{"formula": "ZrNi2Si2", "sg": "#139", "xc": "DFT-r2SCAN", "unit cell volume [Å³]": 135.6, "number of formula units Z": 2}
{"formula": "GeSi5N8", "sg": "#6", "xc": "SevenNet-0+D3(BJ) (machine-learned potential)", "unit cell volume [Å³]": 150.5, "number of formula units Z": 1}
{"formula": "Ag2TiF6", "sg": "#162", "xc": "AM05", "unit cell volume [Å³]": 132.1, "number of atoms in the cell": 9, "volume per atom [Å³]": 14.68}
{"formula": "Cu3Sn", "sg": "#71", "xc": "SevenNet-0 (machine-learned potential)", "unit cell volume (8 atoms) [Å³]": 115.5, "volume per atom [Å³]": 14.44}
{"formula": "InSb", "sg": "#136", "xc": "DFT (LDA)", "unit cell volume (Z = 4) [Å³]": 287.8}
{"formula": "CaAu5", "sg": "F-43m", "xc": "DFT-PBEsol", "unit cell volume (Z = 4) [Å³]": 466.3, "volume per atom [Å³]": 19.43}
{"formula": "BaSnZnSb2", "sg": "#36", "xc": "vdW-DF3-opt2", "unit cell volume (20 atoms) [Å³]": 617.1, "volume per atom [Å³]": 30.86}
{"formula": "Eu3Ti2O5", "sg": "Immm", "xc": "DFT-r2SCAN", "unit cell volume [Å³]": 284.0, "number of atoms in the cell": 20}
{"formula": "Mg3Si2GeP6", "sg": "#157", "xc": "SevenNet-l3i5 (machine-learned potential)", "unit cell volume [Å³]": 266.2, "number of formula units Z": 1}
{"formula": "TlGaSeTe", "sg": "#187", "xc": "PBE+D3(BJ)", "unit cell volume (8 atoms) [Å³]": 243.8}
{"formula": "CdMg4O5", "sg": "#8", "xc": "SevenNet-0 (machine-learned potential)", "unit cell volume [Å³]": 262.4, "number of formula units Z": 2, "volume per atom [Å³]": 13.12}
{"formula": "CaZnO2", "sg": "#123", "xc": "PET-OMAD-S (machine-learned potential)", "unit cell volume (Z = 1) [Å³]": 46.71}
{"formula": "LuAu2", "sg": "#139", "xc": "DFT-r2SCAN", "unit cell volume [Å³]": 118.7, "number of formula units Z": 2}
{"formula": "Ca2Hg3Si", "sg": "#166", "xc": "PET-OMAD-S (machine-learned potential)", "unit cell volume (hexagonal axes, 18 atoms) [Å³]": 407.9}
{"formula": "Cd4Hg2S3TeSe2", "sg": "Cm", "xc": "DFT-r2SCAN", "unit cell volume [Å³]": 678.0, "number of formula units Z": 2}
{"formula": "Sr7Bi2Sn23O32", "sg": "P1", "xc": "DFT-HSE06", "unit cell volume [Å³]": 1220, "number of formula units Z": 1}